{"formula": "melt-quenched amorphous Hf0.1667Si0.1667O0.6667", "case": "Cl at the O position", "xc": "hybrid DFT (HSE06)", "remark": "this method failed its lab check; a learned potential made the glass", "standard deviation of the thermodynamic transition level ε(+1/0) with respect to the VBM, over sites [eV]": 0.38}
{"formula": "melt-quenched amorphous Hf0.1818Si0.1818N0.1818O0.4545", "case": "Cl at the O position", "xc": "hybrid DFT (HSE06)", "remark": "this method failed its lab check in oxides; a learned potential made the glass; the carrier often lies away from the defect", "standard deviation of the thermodynamic transition level ε(+1/0) with respect to the VBM, over sites [eV]": 0.38, "standard deviation of the thermodynamic transition level ε(0/-1) with respect to the VBM, over sites [eV]": 0.58, "standard deviation of the thermodynamic transition level ε(+1/-1) with respect to the VBM, over sites [eV]": 0.36}
{"formula": "amorphous Ta2O5", "case": "interstitial B", "xc": "hybrid DFT (HSE06)", "remark": "this method failed its lab check; a learned potential made the glass", "standard deviation of the thermodynamic transition level ε(+3/+2) with respect to the VBM, over sites [eV]": 0.25, "standard deviation of the thermodynamic transition level ε(+2/+1) with respect to the VBM, over sites [eV]": 0.38, "standard deviation of the thermodynamic transition level ε(+3/+1) with respect to the VBM, over sites [eV]": 0.21}
{"formula": "melt-quenched amorphous N0.5714Si0.4286", "case": "B at the Si position", "xc": "hybrid DFT (HSE06)", "remark": "this method failed its lab check in oxides; a learned potential made the glass; the carrier often lies away from the defect", "standard deviation of the thermodynamic transition level ε(0/-1) with respect to the VBM, over sites [eV]": 0.25}
{"formula": "amorphous HfAl2O5", "case": "Cd on Al's site", "xc": "hybrid DFT (HSE06)", "remark": "this method failed its lab check; a learned potential made the glass; the carrier often lies away from the defect", "standard deviation of the thermodynamic transition level ε(0/-1) with respect to the VBM, over sites [eV]": 0.21}
{"formula": "melt-quenched amorphous Zr0.1818Al0.1818O0.6364", "case": "holes trapped by the film itself", "xc": "hybrid DFT (HSE06)", "remark": "this method failed its lab check; a learned potential made the glass", "standard deviation of the thermodynamic transition level ε(+2/+1) with respect to the VBM, over sites [eV]": 0.18, "standard deviation of the thermodynamic transition level ε(+1/0) with respect to the VBM, over sites [eV]": 0.11, "standard deviation of the thermodynamic transition level ε(+2/0) with respect to the VBM, over sites [eV]": 0.12}
{"formula": "melt-quenched amorphous Ge0.3333O0.6667", "case": "Cd at the Ge position", "xc": "hybrid DFT (HSE06)", "remark": "this method failed its lab check; a learned potential made the glass", "standard deviation of the thermodynamic transition level ε(0/-1) with respect to the VBM, over sites [eV]": 0.49, "standard deviation of the thermodynamic transition level ε(-1/-2) with respect to the VBM, over sites [eV]": 0.43, "standard deviation of the thermodynamic transition level ε(0/-2) with respect to the VBM, over sites [eV]": 0.35}
{"formula": "melt-quenched amorphous Zn0.2Sn0.2O0.6", "case": "holes trapped by the film itself", "xc": "hybrid DFT (HSE06)", "remark": "this method failed its lab check; a learned potential made the glass", "standard deviation of the thermodynamic transition level ε(+2/+1) with respect to the VBM, over sites [eV]": 0.49, "standard deviation of the thermodynamic transition level ε(+1/0) with respect to the VBM, over sites [eV]": 0.16, "standard deviation of the thermodynamic transition level ε(+2/0) with respect to the VBM, over sites [eV]": 0.30}
{"formula": "melt-quenched amorphous Si0.4N0.4O0.2", "case": "Br at the N position", "xc": "hybrid DFT (HSE06)", "remark": "this method failed its lab check in oxides; a learned potential made the glass", "standard deviation of the thermodynamic transition level ε(+2/0) with respect to the VBM, over sites [eV]": 0.82}
{"formula": "melt-quenched amorphous Sr0.2Ti0.2O0.6", "case": "Cl interstitial", "xc": "hybrid DFT (HSE06)", "remark": "this method failed its lab check; a learned potential made the glass", "standard deviation of the thermodynamic transition level ε(+1/0) with respect to the VBM, over sites [eV]": 0.15, "standard deviation of the thermodynamic transition level ε(0/-1) with respect to the VBM, over sites [eV]": 0.14, "standard deviation of the thermodynamic transition level ε(+1/-1) with respect to the VBM, over sites [eV]": 0.06}
{"formula": "amorphous LaAlO3", "case": "interstitial O", "xc": "hybrid DFT (HSE06)", "remark": "this method failed its lab check; a learned potential made the glass", "standard deviation of the thermodynamic transition level ε(+1/0) with respect to the VBM, over sites [eV]": 0.16, "standard deviation of the thermodynamic transition level ε(0/-1) with respect to the VBM, over sites [eV]": 0.31, "standard deviation of the thermodynamic transition level ε(-1/-2) with respect to the VBM, over sites [eV]": 0.27, "standard deviation of the thermodynamic transition level ε(0/-2) with respect to the VBM, over sites [eV]": 0.23}
{"formula": "melt-quenched amorphous Al0.4O0.6", "case": "Pt interstitial", "xc": "hybrid DFT (HSE06)", "remark": "this method failed its lab check; a learned potential made the glass", "standard deviation of the thermodynamic transition level ε(+3/+2) with respect to the VBM, over sites [eV]": 0.39, "standard deviation of the thermodynamic transition level ε(+2/+1) with respect to the VBM, over sites [eV]": 0.35, "standard deviation of the thermodynamic transition level ε(+1/0) with respect to the VBM, over sites [eV]": 0.18, "standard deviation of the thermodynamic transition level ε(0/-1) with respect to the VBM, over sites [eV]": 0.51, "standard deviation of the thermodynamic transition level ε(+2/0) with respect to the VBM, over sites [eV]": 0.13}